Computed values

When LaBiS3 [P21/m, #11] is calculated with r²SCAN+rVV10, the elastic constant (C46) is -1.1 GPa. When Na2Cd3(P2O7)2 [P-1, #2] is calculated with r2SCAN, the elastic constant (C24) is 5.2 GPa, the elastic constant (C25) is -4.2 GPa, the elastic constant (C26) is -1.2 GPa, the elastic constant (C34) is 3.7 GPa, the elastic constant (C35) is -4.6 GPa and the elastic constant (C36) is 9.1 GPa. We ran r2SCAN on FeSn3 [I41/acd, #142] and found that its elastic constant (C11) is 119 GPa, its elastic constant (C12) is 31.5 GPa, its elastic constant (C13) is 27.2 GPa, its elastic constant (C33) is 115 GPa, its elastic constant (C44) is 23.5 GPa and its elastic constant (C66) is 48.6 GPa. We ran r2SCAN on magnesium hydrogen sulfate (Mg(HSO4)2) [P21/c, #14] and found that its elastic constant (C11) is 71.7 GPa, its elastic constant (C12) is 34.3 GPa, its elastic constant (C13) is 11.0 GPa, its elastic constant (C22) is 113 GPa, its elastic constant (C23) is 30.0 GPa and its elastic constant (C33) is 44.0 GPa. We ran r²SCAN+rVV10 on Y6Rh2AuTe3 [C2/m, #12] and found that its elastic constant (C11) is 107 GPa, its elastic constant (C12) is 39.1 GPa, its elastic constant (C13) is 53.4 GPa, its elastic constant (C22) is 107 GPa, its elastic constant (C23) is 53.0 GPa and its elastic constant (C33) is 118 GPa. When Y2AuS [Cmcm] is calculated with r2SCAN, the elastic constant (C44) is 46.2 GPa, the elastic constant (C55) is 65.6 GPa and the elastic constant (C66) is 22.3 GPa. We ran r2SCAN on Sr2AlSi3 [Imm2, #44] and found that its elastic constant (C44) is 51.2 GPa, its elastic constant (C55) is 44.3 GPa and its elastic constant (C66) is 49.2 GPa. When C2H6MnO6 [P21/c, #14] is calculated with r²SCAN+U+rVV10, the elastic constant (C44) is 13.8 GPa, the elastic constant (C55) is 12.5 GPa, the elastic constant (C66) is 14.0 GPa, the elastic constant (C15) is -7.2 GPa, the elastic constant (C25) is -3.0 GPa and the elastic constant (C35) is 0.1 GPa. We ran r2SCAN on Mg8Rh2Ag [C2/m, #12] and found that its elastic constant (C44) is 38.9 GPa, its elastic constant (C55) is 11.8 GPa, its elastic constant (C66) is 51.2 GPa, its elastic constant (C15) is -20.3 GPa, its elastic constant (C25) is 4.9 GPa and its elastic constant (C35) is 2.4 GPa. When Yb2(C2O4)(HPO3)2·4H2O [P-1] is calculated with r2SCAN, the elastic constant (C45) is -4.9 GPa, the elastic constant (C46) is 0.4 GPa and the elastic constant (C56) is 1.8 GPa. We ran r²SCAN+rVV10 on Ag2SiF7 [C2/c, #15] and found that its elastic constant (C46) is -3.8 GPa. We ran r²SCAN+rVV10 on CaAs4 [P41212] and found that its elastic constant (C11) is 54.3 GPa, its elastic constant (C12) is 38.2 GPa, its elastic constant (C13) is 33.5 GPa, its elastic constant (C33) is 73.7 GPa, its elastic constant (C44) is 20.4 GPa and its elastic constant (C66) is 27.0 GPa. We ran r2SCAN on MgPdSn3 [C2/m, #12] and found that its elastic constant (C11) is 97.3 GPa, its elastic constant (C12) is 51.0 GPa, its elastic constant (C13) is 51.7 GPa, its elastic constant (C22) is 106 GPa, its elastic constant (C23) is 36.9 GPa and its elastic constant (C33) is 100 GPa. When C34H30N2NiO12 [P-1, #2] is calculated with r²SCAN+rVV10, the elastic constant (C44) is 13.1 GPa, the elastic constant (C55) is 9.4 GPa, the elastic constant (C66) is 32.9 GPa, the elastic constant (C14) is -5.4 GPa, the elastic constant (C15) is 1.3 GPa and the elastic constant (C16) is -11.0 GPa. We ran r2SCAN on InTaO3 [C2/m] and found that its elastic constant (C46) is 10.9 GPa. We ran r2SCAN on tantalum dioxide (TaO2) [Pbca, #61] and found that its elastic constant (C11) is 285 GPa, its elastic constant (C12) is 178 GPa, its elastic constant (C13) is 132 GPa, its elastic constant (C22) is 309 GPa, its elastic constant (C23) is 197 GPa and its elastic constant (C33) is 376 GPa. When V5Se4 [C2/m, #12] is calculated with r2SCAN, the elastic constant (C44) is 43.7 GPa, the elastic constant (C55) is 25.3 GPa, the elastic constant (C66) is 40.9 GPa, the elastic constant (C15) is -4.1 GPa, the elastic constant (C25) is 1.3 GPa and the elastic constant (C35) is 16.3 GPa. When Ta6Mo5Fe [Immm, #71] is calculated with r2SCAN, the elastic constant (C11) is 345 GPa, the elastic constant (C12) is 144 GPa, the elastic constant (C13) is 193 GPa, the elastic constant (C22) is 387 GPa, the elastic constant (C23) is 144 GPa and the elastic constant (C33) is 347 GPa. We ran r²SCAN+rVV10 on In2GeTe6 [C2/c, #15] and found that its elastic constant (C44) is 12.6 GPa, its elastic constant (C55) is 13.9 GPa, its elastic constant (C66) is 13.9 GPa, its elastic constant (C15) is 9.5 GPa, its elastic constant (C25) is 3.2 GPa and its elastic constant (C35) is 8.4 GPa. We ran r²SCAN+rVV10 on C22H26F4I2N4O2 [P-1, #2] and found that its elastic constant (C44) is 10.5 GPa, its elastic constant (C55) is 13.0 GPa, its elastic constant (C66) is 4.1 GPa, its elastic constant (C14) is -5.3 GPa, its elastic constant (C15) is 4.1 GPa and its elastic constant (C16) is -1.1 GPa. When AgTeO4 [Cccm, #66] is calculated with r2SCAN, the elastic constant (C44) is 26.6 GPa, the elastic constant (C55) is 11.4 GPa and the elastic constant (C66) is 15.8 GPa. When TaIr [Pmma] is calculated with r2SCAN, the elastic constant (C11) is 460 GPa, the elastic constant (C12) is 203 GPa, the elastic constant (C13) is 209 GPa, the elastic constant (C22) is 487 GPa, the elastic constant (C23) is 183 GPa and the elastic constant (C33) is 492 GPa. When CaNi4B [P6/mmm, #191] is calculated with r2SCAN, the elastic constant (C11) is 225 GPa, the elastic constant (C12) is 107 GPa, the elastic constant (C13) is 101 GPa, the elastic constant (C33) is 296 GPa and the elastic constant (C44) is 65.6 GPa. When C14H10CdN12S2 [P21/c] is calculated with r²SCAN+rVV10, the elastic constant (C44) is 7.0 GPa, the elastic constant (C55) is 3.3 GPa, the elastic constant (C66) is 10.8 GPa, the elastic constant (C15) is 8.6 GPa, the elastic constant (C25) is 1.1 GPa and the elastic constant (C35) is -0.1 GPa.